Y$_{4}$Pt$_{2}$O (P2$_{1}$/m, monoclinic); r2SCAN meta-GGA; unit cell volume 327.6 Å³; number of atoms in the cell 14